First-principles data

Ni5S4 (space group I-42m); r2SCAN; T_Curie: 69 K; magnetic transition temperature from mean-field theory (MFT): 120 K; Curie–Weiss temperature: 120 K; magnon energy bandwidth: 229 meV
Zn8RuTa7O28 (space group P1); r2SCAN (remark: the magnetic order is undecided); maximum on-site magnetic moment: 1.46 μB; J_s: 0.06 T; lowest energy among non-FM spin configurations, referenced to FM: -1 meV per magnetic atom
Mg₂OS (space group Pmmn), evaluated at temperature T = 300 K; r2SCAN; κ_ph: 8.8 W/mK; lattice thermal conductivity without isotope scattering: 9.1 W/mK; lattice thermal conductivity κ_L for 100 nm grains: 6.7 W/mK; phonon thermal diffusivity: 3.6 mm²/s; isochoric volumetric heat capacity: 2.44 MJ/(m³ K); C_v-weighted anharmonic phonon linewidth as % of frequency: 1.7
FeNiIr₄Ga₂ (space group P4/mmm); r2SCAN; Fermi-level density of states: 0.63 per eV per atom